compound & space group & method & remark & result \\
\hline
Cu$_2$MgSe$_2$SiTe$_2$ & Fmm2 & DFT-HSE06 & - & cell volume (32 atoms) 800.2 Å³ \\
C$_6$HfNbTa$_4$ & P3m1 & rMS-RPBEl & - & cell volume (Z = 1) 135.8 Å³ \\
Re$_3$S$_4$Te$_4$Zr & R3m & MACE-MPA-0 (machine-learned potential) & - & cell volume (hexagonal axes) 835.7 Å³; number of atoms in the cell 36; volume per atom 23.21 Å³ \\
CrPd$_8$ & I4/mmm & DFT-r2SCAN & - & cell volume (Z = 2) 266.4 Å³ \\
InSb$_4$ScY$_2$ & I$\bar{4}$m2 & DFT-PBEsol & - & cell volume (Z = 2) 447.3 Å³; volume per atom 27.95 Å³ \\
LiN$_2$Ta & I$\bar{4}$2d & PET-MAD-S 1.6+D3(BJ) (machine-learned potential) & - & cell volume (16 atoms) 206.6 Å³ \\
GeMoSi & P3$_2$12 & DFT-PBEsol & - & cell volume (Z = 3) 126.3 Å³ \\
CsSc$_5$Se$_8$ & C2/m & DFT-r2SCAN & - & cell volume 733.3 Å³; number of formula units Z 2 \\
As$_7$Cu$_9$La$_2$Mn$_3$ & P$\bar{6}$ & DFT-r2SCAN & - & cell volume (21 atoms) 366.2 Å³ \\
BeH$_4$N$_2$ & I$\bar{4}$2d & optB86b-vdW & - & cell volume 198.2 Å³; number of atoms in the cell 28 \\
Mn$_3$Si & P6$_3$/mmc & DFT-r2SCAN & not the ground state; doubtful & cell volume 104.0 Å³; number of formula units Z 2 \\
AlGa$_2$N$_3$ & P3m1 & CHGNet 0.3.0+D3(BJ) (machine-learned potential) & - & cell volume 133.1 Å³; number of formula units Z 2; volume per atom 11.10 Å³ \\
ordered Al$_{0.8}$In$_{0.2}$P$_{0.6}$Sb$_{0.4}$ & Imm2 & DFT-PBEsol & - & cell volume (20 atoms) 493.2 Å³ \\
BaCF & C2/m & BEEF-vdW & - & cell volume (12 atoms) 268.3 Å³ \\
Ba$_3$O$_9$TaTi$_2$ & P4/mmm & DFT-PBE & - & cell volume 201.3 Å³; number of atoms in the cell 15 \\
EuTiN2 & R-3m & DFT-r2SCAN & - & cell volume (hexagonal axes) 146.8 Å³; number of atoms in the cell 12; volume per atom 12.23 Å³ \\